## glassy Hf$_{0.53}$Sc$_{0.47}$O$_{1.765}$
r2SCAN+rVV10 results
remark: a learned potential made the glass
mass density (ρ): 7.028 g/cm3
Young's modulus of elasticity: 148.950 GPa
avg. CN of cations: 6.157
mean bond distance: 2.106 Å
energy of formation ΔE$_f$: -3.767 eV/atom

## AlLuO$_3$ in P2$_1$/m
GGA-PBEsol results
incompressibility: 150 GPa